{"formula": "Li2Sr3", "sg": "#136", "case": "(100) surface, top layer half a plane of Sr, then 2 Li", "xc": "r²SCAN", "surface energy per unit area [J m⁻²]": 0.43}
{"formula": "CuHg2AlS4", "sg": "#82", "case": "(101) surface", "xc": "r²SCAN", "remark": "perhaps lowered by a distortion", "surface energy per unit area [J m⁻²]": 0.48}
{"formula": "Zr5Al3N", "sg": "#193", "case": "(21-32) surface", "xc": "r²SCAN", "surface energy per unit area [J m⁻²]": 1.92}
{"formula": "Pd2AgBi", "sg": "#225", "case": "(110) surface", "xc": "r²SCAN", "surface energy per unit area [J m⁻²]": 0.82}
{"formula": "Zr3NbC4", "sg": "#65", "case": "(010) surface", "xc": "r²SCAN", "surface energy per unit area [J m⁻²]": 1.63}
{"formula": "Nd2MgTiO6", "sg": "P21/c", "case": "(010) surface", "xc": "r²SCAN", "surface energy per unit area [J m⁻²]": 1.37}
{"formula": "Nb3MoAl2C2", "sg": "#156", "case": "(11-20) surface, t_film = 6.1 Å", "xc": "HSE06", "remark": "doubtful: it includes the strain energy of another functional's geometry", "surface energy per unit area [J m⁻²]": 2.78}
{"formula": "Fe2Ni3", "sg": "#12", "case": "(11-2) surface", "xc": "r²SCAN", "surface energy per unit area [J m⁻²]": 2.15}
{"formula": "BaTa4O6", "sg": "#123", "case": "(100) surface", "xc": "r²SCAN", "surface energy per unit area [J m⁻²]": 1.55}
{"formula": "fluorite-type cobalt disilicide", "case": "(331) surface, spin polarisation off", "xc": "r²SCAN", "surface energy per unit area [J m⁻²]": 1.88}
{"formula": "ZnAl2GeN4", "sg": "#31", "case": "(100) surface", "xc": "r²SCAN", "surface energy per unit area [J m⁻²]": 2.22}
{"formula": "rutile-type silica", "case": "(210) surface", "measured": "SiO2 (phase not stated): mean surface energy 0.287 J/m² (surface free energy in vacuo)", "xc": "r²SCAN", "surface energy per unit area [J m⁻²]": 1.68}
{"formula": "KCaBr3", "sg": "R-3", "case": "(10-11) surface, 12.5 Å film", "xc": "TM", "remark": "doubtful: it includes the strain energy of another functional's geometry", "surface energy per unit area [J m⁻²]": 0.28}
{"formula": "AgSe6Br2", "sg": "P-1", "case": "(100) surface", "xc": "r²SCAN", "surface energy per unit area [J m⁻²]": 0.10}
{"formula": "Y4AsS2", "sg": "#63", "case": "(012) surface", "xc": "r²SCAN", "surface energy per unit area [J m⁻²]": 0.87}
{"formula": "Na2ZrSnTe4", "sg": "P2/c", "case": "(10-1) surface", "xc": "r²SCAN+rVV10", "surface energy per unit area [J m⁻²]": 0.35}
{"formula": "pyroxene-type BiGaO3", "case": "(001) surface, t_film = 14.9 Å", "xc": "PBEsol", "surface energy per unit area [J m⁻²]": 1.29}
{"formula": "AgIn2SbTe2", "sg": "Cmc21", "case": "(110) surface, 13.7 Å film", "xc": "HISS", "remark": "doubtful: it includes the strain energy of another functional's geometry", "surface energy per unit area [J m⁻²]": 0.22}
{"formula": "BaCuSbSe3", "sg": "#11", "case": "(010) surface, t_film = 8.2 Å", "xc": "HSE06", "surface energy per unit area [J m⁻²]": 0.30}
{"formula": "Si2BAs", "sg": "I-42d", "case": "(114) surface", "xc": "r²SCAN+rVV10", "remark": "may be polar", "surface energy per unit area [J m⁻²]": 1.74}
{"formula": "(As2)(S6)2(As4O6)2", "sg": "#166", "case": "(10-11) surface", "xc": "r²SCAN+rVV10", "surface energy per unit area [J m⁻²]": 0.15}
{"formula": "Zr2PbC MAX phase", "case": "(10-10) surface", "xc": "r²SCAN", "surface energy per unit area [J m⁻²]": 1.48}
{"formula": "zinc-blende magnesium telluride", "case": "(211) surface", "xc": "r²SCAN+rVV10", "surface energy per unit area [J m⁻²]": 0.63}
{"formula": "SrGdRh4", "sg": "F-43m", "case": "(311) surface", "xc": "r²SCAN", "surface energy per unit area [J m⁻²]": 1.54}
{"formula": "magnesium fluoride", "sg": "#205", "case": "(111) surface, top layer 3 F, then Mg4F2", "xc": "r²SCAN", "surface energy per unit area [J m⁻²]": 0.70}
{"formula": "elpasolite Rb2KInF6", "case": "(100) surface", "xc": "r²SCAN", "remark": "perhaps lowered by a distortion", "surface energy per unit area [J m⁻²]": 0.44}
{"formula": "B27 iron monoboride", "case": "(210) surface, top layer B, then Fe", "xc": "r²SCAN", "surface energy per unit area [J m⁻²]": 2.16}
{"formula": "YCo2P2", "sg": "P4/nmm", "case": "(100) surface, 5.8 Å film", "xc": "PBEsol", "surface energy per unit area [J m⁻²]": 1.76}
{"formula": "scandium digermanide", "sg": "#63", "case": "(111) surface", "xc": "r²SCAN", "surface energy per unit area [J m⁻²]": 0.95}
{"formula": "MgCdZnS3", "sg": "P63mc", "case": "(10-10) surface, 6.9 Å film", "xc": "HSE06", "surface energy per unit area [J m⁻²]": 0.71}
{"formula": "YNiBC", "sg": "#129", "case": "(110) surface, spin polarisation off", "xc": "r²SCAN", "surface energy per unit area [J m⁻²]": 1.60}
{"formula": "chalcopyrite cadmium germanium arsenide", "sg": "#122", "case": "(100) surface", "xc": "r²SCAN", "surface energy per unit area [J m⁻²]": 0.67}